Computed values

With DFT-PBEsol, we obtain for ScBeC (P63/mmc) a smallest principal value of the phonon-limited resistivity tensor at 300 K of 11.97 micro-ohm cm, a resistivity anisotropy ρ_max/ρ_min of 1.10, an electron-phonon resistivity at 77 K in the Ziman approximation of 0.50 micro-ohm cm, a temperature coefficient of the phonon-limited resistivity at 300 K of 0.50 % per K, an electron mean free time in the Drude model at 300 K of 16.2 fs and a PBEsol plasma energy of 4.95 eV.